Compound  Space group  Method  Result
ScTa₄WPt₂  P4̄m2  DFT-PBE  volume of the unit cell (Z = 1) 139.0 Å³
LaHSe  P6̄m2  DFT-r2SCAN  cell volume 59.94 Å³; number of formula units Z 1; volume per atom 19.98 Å³
BaSr₃O₃  Imm2  DFT-PBEsol  volume of the unit cell (28 atoms) 755.5 Å³; volume per atom 26.98 Å³
EuYbAs  R3m  DFT-r2SCAN  unit cell volume (hexagonal axes) 304.3 Å³; number of formula units Z 3
Mg₄IrAuIn₂  P6̄m2  optB88-vdW  conventional cell volume 164.5 Å³; number of formula units Z 1; volume per atom 20.56 Å³
Li₉Bi₂Sb  Immm  SevenNet-l3i5+D3(BJ) (machine-learned potential)  volume of the conventional unit cell 416.9 Å³; number of formula units Z 2; volume per atom 17.37 Å³
Sr₂Mg₂SiSn  P2₁/m  PET-OMAD-S (machine-learned potential)  unit cell volume 326.4 Å³; number of atoms in the cell 12
Sc8Mg3ZnGa4  Pm-3m  PET-OMat-S (machine-learned potential)  volume of the unit cell 320.3 Å³; number of formula units Z 1; volume per atom 20.02 Å³
FePt₄Ni₂Pd  Pm  DFT-r2SCAN  volume of the unit cell 111.7 Å³; number of atoms in the cell 8
Cu2SO4  Fddd  DFT-r2SCAN  unit-cell volume 703.9 Å³; number of formula units Z 8; volume per atom 12.57 Å³
CaRh₃Si₇  R3̄c  DFT-r2SCAN  volume of the conventional unit cell (hexagonal axes, 66 atoms) 993.3 Å³
Al₂SbP  I4̄2d  DFT-PBEsol  unit cell volume 823.8 Å³; number of formula units Z 8
CsRbLi₄AsP  Pmm2  DFT-PBEsol  unit cell volume 197.4 Å³; number of atoms in the cell 8; volume per atom 24.68 Å³
BaAl₄O₇  C2/c  MACE-MPA-0 (machine-learned potential)  unit-cell volume 686.9 Å³; number of atoms in the cell 48; volume per atom 14.31 Å³
Ni5As2  Ibam  DFT-PBEsol  volume of the conventional unit cell (28 atoms) 322.7 Å³
Ba₂LaTaO₆  R3̄  MACE-MPA-0 (machine-learned potential)  unit cell volume (hexagonal axes) 498.5 Å³; number of formula units Z 3; volume per atom 16.62 Å³